DFT results

Compound & Space group & Method & Result \\
\hline
L12 MnPt3 & Pm-3m & DFT (PBEsol) & net moment per formula unit 4.19 μB \\
holmium monoselenide & I4/mmm, #139 & WC & net magnetic moment 0.00 μB/formula unit \\